DFT results

We ran r2SCAN on amorphous B24Fe70P6 (remark: a learned potential made the glass; this method failed its lab check) and found that its vibrational thermal conductivity κ_vib (300 K) is 0.83 W/mK.
When amorphous Fe44P25Co17Si14 is calculated with r2SCAN (remark: a learned potential made the glass; this method failed its lab check), the vibrational thermal conductivity κ_vib (300 K) is 0.75 W/mK.